Simulation summary

r²SCAN gives Ni(CN)2 (Fmm2) a unit cell volume of 325.2 Å³ and a number of atoms in the cell of 20. PET-OMAD-S (machine-learned potential) predicts that Hf₃TiP₄ (P3̄m1) has a volume of the unit cell of 270.7 Å³ and a number of atoms in the cell of 16. r²SCAN predicts that Fe₂IrAu₅ (P4/mmm) has a unit cell volume (8 atoms) of 127.1 Å³ and a volume per atom of 15.89 Å³. OFR2 predicts that Ag₂HfSSe₂ (C2/m) has a unit cell volume (Z = 4) of 538.2 Å³. MACE-MPA-0 (machine-learned potential) gives GaVO4 (C2/m) a unit cell volume of 284.5 Å³ and a number of atoms in the cell of 24. r²SCAN gives MgGa12Al7 (R-3) a unit cell volume (hexagonal axes, Z = 3) of 1085 Å³. GGA-PBEsol predicts that TaSiC2 (P63mc) has a volume of the unit cell of 97.39 Å³, a number of formula units Z of 2 and a volume per atom of 12.17 Å³. TM predicts that Nb₄Mn₄Ni₄Al₃Ga (P4̄3m) (remark: doubtful: the cell isn't fully relaxed) has a volume of the conventional unit cell of 209.1 Å³ and a number of atoms in the cell of 16. CHGNet 0.3.0 (machine-learned potential) gives TiVC₂ (R3̄m) a unit-cell volume (hexagonal axes) of 228.8 Å³ and a number of formula units Z of 6. r²SCAN predicts that Y₄AsSb₃ (Cmmm) has a cell volume of 457.7 Å³ and a number of formula units Z of 2. r²SCAN predicts that LaGaPBi (C222₁) has a conventional cell volume (Z = 4) of 413.3 Å³. r²SCAN+rVV10 predicts that Cd2Zn3S5 (C2) has a unit cell volume of 428.2 Å³ and a number of atoms in the cell of 20. GGA-PBEsol gives β-NiGa a conventional cell volume of 23.72 Å³ and a number of formula units Z of 1. vdW-DF-cx predicts that Hg₅Zn₃SSe₇ (R3m) has a unit cell volume (hexagonal axes, 48 atoms) of 1303 Å³. r²SCAN predicts that SrMo₂O₄ (P1̄) has a volume of the unit cell of 181.0 Å³ and a number of formula units Z of 2. HISS gives SrAg₂Te₂ (I4/mmm) a cell volume (Z = 2) of 280.2 Å³. BEEF-vdW predicts that InAlS3 (Cmc21) has a volume of the conventional unit cell of 479.2 Å³ and a number of formula units Z of 4. GGA-PBEsol predicts that GaF₃ (gallium(III) fluoride) (Pm3̄m) has a unit cell volume of 55.81 Å³, a number of formula units Z of 1 and a volume per atom of 13.95 Å³. r²SCAN+rVV10 gives Cs₃LiU₂Te₆ (C2/m) a volume of the unit cell (24 atoms) of 941.3 Å³. r²SCAN+rVV10 predicts that La₆GeAs₂S₃ (C2/m) has a volume of the conventional unit cell of 663.4 Å³ and a number of atoms in the cell of 24. GGA-PBE gives Fe₆ZnSi (P2/m) a cell volume V (8 atoms) of 94.44 Å³. r²SCAN gives YAlSe3 (Pm) a unit cell volume of 284.2 Å³, a number of formula units Z of 2 and a volume per atom of 28.42 Å³. GGA-PBEsol predicts that ZrCrSb₂ (P3̄m1) (remark: not the ground state) has a unit cell volume of 87.71 Å³ and a number of formula units Z of 1. TM predicts that MoAl (P4/nmm) has a volume of the unit cell of 60.51 Å³ and a number of formula units Z of 2. SCAN gives MgTiIrGa (F4̄3m) a unit cell volume (16 atoms) of 234.9 Å³ and a volume per atom of 14.68 Å³. r²SCAN predicts that Mg₂InB₂ (P6̄m2) has a unit cell volume (Z = 1) of 72.20 Å³. SevenNet-0 (machine-learned potential) predicts that EuAgSF (P4/nmm) has a volume of the conventional unit cell (8 atoms) of 151.6 Å³. HSE06+D3 predicts that cristobalite-like GeSe2 (I-42d) has a cell volume V (Z = 4) of 306.5 Å³. r²SCAN predicts that SrCaSn₃O₈ (Cm) has a unit cell volume (Z = 2) of 374.3 Å³ and a volume per atom of 14.40 Å³. r²SCAN+rVV10 predicts that Li2PbGeS4 (I-42m) has a conventional cell volume of 329.4 Å³, a number of atoms in the cell of 16 and a volume per atom of 20.59 Å³. PET-OMat-S (machine-learned potential) gives half-Heusler TiPtGe (F-43m) a cell volume of 214.8 Å³, a number of formula units Z of 4 and a volume per atom of 17.90 Å³. PET-MAD-S 1.6+D3(BJ) (machine-learned potential) predicts that HfZrO₄ (hafnium zirconate) (Pmmn) has a volume of the unit cell of 133.3 Å³ and a number of atoms in the cell of 12.